Crystal, Space group, Theory, Calculated direct band gap [eV]
Fe3CaSi4O12, #5, HSE, 3.16